Calculated properties

La2MgSnO6 [P21/c] was studied in PBE0, where its volume of the conventional unit cell (20 atoms) equals 258.8 Å³. metamunirite (NaVO3) was studied in r2SCAN, where its unit cell volume equals 274.0 Å³ and its number of formula units Z equals 4. Pd1 Pt1 Zn2 [P4/mmm, No. 123] was studied in PBE, where its unit cell volume equals 58.18 Å³ and its number of atoms in the cell equals 4. Ag4 Sc1 Y1 [C2/m, No. 12] was studied in r2SCAN, where its volume of the unit cell equals 238.9 Å³ and its number of formula units Z equals 2. Within PET-OMat-S (machine-learned potential), I1 N2 Sc1 V2 [P-6m2, No. 187] is found to have a unit cell volume (6 atoms) of 85.16 Å³. Ag1 Er1 Ra1 Te3 [Cmcm, No. 63] was studied in r²SCAN+rVV10, where its unit cell volume (24 atoms) equals 783.6 Å³ and its volume per atom equals 32.65 Å³. Within PBEsol+U, O3-NaCoO2 [R-3m, No. 166] is found to have a unit-cell volume (hexagonal axes, Z = 3) of 112.3 Å³. Mo4 Nb5 Zn1 [P4/mmm, No. 123] was studied in r2SCAN, where its unit cell volume (Z = 1) equals 165.6 Å³. Within r2SCAN, Al1 Ga1 S4 Sr1 [P4/nbm, No. 125] is found to have a unit-cell volume (14 atoms) of 333.2 Å³. Within r2SCAN, η-Ti3N2 is found to have a unit cell volume (hexagonal axes, Z = 3) of 167.1 Å³. Within rSCAN, YCu3P [P4mm] is found to have a volume of the conventional unit cell (Z = 1) of 76.03 Å³. Within r2SCAN, C3 Ge1 Si1 Sn1 [P1, No. 1] is found to have a volume of the conventional unit cell (12 atoms) of 155.7 Å³ and a volume per atom of 12.97 Å³. Within SevenNet-l3i5+D3(BJ) (machine-learned potential), Au1 K1 O2 [C2/m, No. 12] is found to have a volume of the conventional unit cell of 135.0 Å³, a number of formula units Z of 2 and a volume per atom of 16.87 Å³. KNa2Au3SbAs [R3m] was studied in PBEsol+D3, where its unit cell volume (hexagonal axes, 24 atoms) equals 572.3 Å³ and its volume per atom equals 23.85 Å³. B5 Cr2 [P-6m2, No. 187] was studied in PBE, where its unit-cell volume equals 53.27 Å³ and its number of formula units Z equals 1. Within BEEF-vdW, B2 Hf4 In1 P1 [P-6m2, No. 187] is found to have a volume of the unit cell of 141.9 Å³ and a number of formula units Z of 1. Within r²SCAN+rVV10, Cr2SeS2 [Immm] is found to have a unit cell volume of 187.4 Å³ and a number of formula units Z of 2. Nb2 Se1 [C2/m, No. 12] was studied in PBEsol, where its unit cell volume equals 435.8 Å³ and its number of formula units Z equals 8. Within PET-OMat-S (machine-learned potential), Pt7 Si1 [Fm-3m, No. 225] is found to have a volume of the unit cell (32 atoms) of 490.5 Å³. InGa3N4 [Pm] was studied in GFN1-xTB (tight binding), where its unit cell volume (8 atoms) equals 111.1 Å³. Ga1 Mn1 O3 [C2/m, No. 12] was studied in r²SCAN+U+rVV10, where its unit-cell volume (20 atoms) equals 218.8 Å³. Cu2MgSiS4 [Pmn21] was studied in HSE06+D3, where its conventional cell volume equals 290.6 Å³ and its number of formula units Z equals 2. Co1 Er2 Ge6 [Amm2, No. 38] was studied in r²SCAN+rVV10, where its volume of the unit cell equals 332.6 Å³ and its number of atoms in the cell equals 18. Within PBE, As1 Ga1 In1 N1 [R3m, No. 160] is found to have a unit cell volume (hexagonal axes, Z = 3) of 237.8 Å³.